Calculations on a substitutional C impurity at the N site (C_N) in Zr2ON2 (space group P1) (site 1a: 0.98 1.0 0.74) with r²SCAN with HSE06 band edges yield a zero-phonon energy for electron capture at a centre of charge 0 of 1.59 eV, a structural relaxation energy after a defect of charge 0 captures an electron of 0.56 eV, an average phonon energy for electron capture in charge state 0 of 59 meV, a lower-bound Huang-Rhys factor for capture of an electron by the defect with charge 0 of 9.5, a classical barrier for nonradiative electron capture in the 0 charge state of 0.48 eV and a PL peak position for radiative electron capture by the 0 charge state of 1.03 eV.

Calculations on ordered Hg0.5Zn0.5Se0.75Te0.25 (space group Cm) (ε_biax = -1.2% in the (001) plane) with DFT (r2SCAN) (remark: without LO-TO splitting) yield a top zone-centre optical mode of 215 cm^-1.